DFT results

CaRh<sub>2</sub>GaSi (P4/nmm) was studied in r²SCAN, where its bare intraband plasma frequency ħω_p equals 4.47 eV, its minimum unscreened plasma energy over polarizations equals 4.01 eV, its lowest-energy plasmon equals 14.51 eV, its localised surface plasmon Q factor (−ε<sub>1</sub>/ε<sub>2</sub>) for 633 nm light equals 0.50, its α<sub>s</sub> (opaque sample) equals 37 % and its VLT (10 nm film) equals 30 %.
La<sub>2</sub>Y<sub>3</sub>ScTe<sub>6</sub> (C2/m) was studied in r2SCAN+rVV10, where its bare intraband plasma frequency ħω_p equals 4.25 eV, its minimum unscreened plasma energy over polarizations equals 3.91 eV, its lowest-energy plasmon equals 15.53 eV, its localised surface plasmon Q factor (−ε<sub>1</sub>/ε<sub>2</sub>) for 633 nm light equals 0.27, its α<sub>s</sub> (opaque sample) equals 49 % and its VLT (10 nm film) equals 74 %.